Simulation summary

compound & space group & functional & remark & result \\
\hline
K2CuScCl6 & R3 & rev-vdW-DF2 & - & total spin moment 0.00 μB/formula unit \\
Ge$_{2}$V$_{2}$Te$_{5}$ & P3m1 & r2SCAN+rVV10 & another spin order may be lower & net magnetic moment 4.49 μB per formula unit \\
CePt2 & Fd-3m & BLYP & - & magnetic moment per formula unit 0.95 μB \\
Ba2CdP2 & Cmc21 & r2SCAN+rVV10 & - & magnetic moment 0.00 μB/formula unit \\
ScMn$_{2}$Sn$_{2}$ & I4/mmm & r²SCAN & not the ground state & magnetic moment 7.72 μB/formula unit \\
LiCaAgC4 & C2 & r²SCAN & - & total spin moment 0.00 μB per formula unit \\
BiThTe & P4/nmm & r²SCAN & - & total magnetic moment per formula unit 0.00 μB \\
VGa & P4/mmm & r²SCAN & - & net magnetic moment 0.00 μB per formula unit \\
manganotapiolite (MnTa$_{2}$O$_{6}$) & - & r2SCAN+U+rVV10 & - & net magnetic moment 0.00 μB per formula unit \\
KNa$_{2}$Sb & P$\bar{3}$m1 & HSEsol & - & net magnetic moment per formula unit 0.00 μB \\
cadmium ferrite (CdFe$_{2}$O$_{4}$) & - & PBE0 & - & magnetic moment 0.00 μB/formula unit \\
NdRhSi & P213 & r²SCAN & 4f moments left out & net magnetic moment 0.00 μB/formula unit \\
TaSeS & P6$_{3}$mc & LDA & - & net moment per formula unit 0.00 μB \\
Na$_{2}$InAlTe$_{4}$ & I$\bar{4}$ & r2SCAN+rVV10 & - & magnetic moment 0.00 μB/formula unit \\
GaPV$_{2}$O$_{8}$ & C2/m & GGA-PBEsol & another spin order may be lower & total spin moment per formula unit 2.00 μB \\
Ba2MnP2 & Ibam & r2SCAN+rVV10 & - & net moment per formula unit 0.00 μB \\
cubic BaCrO$_{3}$ & - & r²SCAN & not the ground state & net moment 2.0 μB per formula unit \\
BaSrHfO$_{4}$ & Pnma & HSEsol & - & net moment 0.00 μB/formula unit \\
CsCaI3 & Pm-3m & r2SCAN+rVV10 & - & net moment per formula unit 0.00 μB \\
AlWO4 & C2/m & HSE06 & - & magnetic moment 0.00 μB/formula unit \\
Cu$_{2}$ZnHfTe$_{4}$ & P$\bar{4}$2m & r2SCAN+D4 & - & total spin moment 0.00 μB/formula unit \\
EuRuC2 & Cmcm & PBE+U & another spin order may be lower & total magnetic moment 6.98 μB/formula unit \\
VMnGe & Pnma & r²SCAN & - & magnetic moment per formula unit 2.01 μB \\
FeSb2O4 & P42/mbc & HSE06+D3 & D3 may have made this false; in its own antiferromagnetic order & total spin moment 0.00 μB/formula unit \\